BaSb in P63/mmc
functional: optPBE-vdW
volume of the unit cell: 173.5 Å³
number of formula units Z: 2

Cu2ZnSnSe2Te2 in Fmm2
functional: r2SCAN
cell volume (32 atoms): 827.1 Å³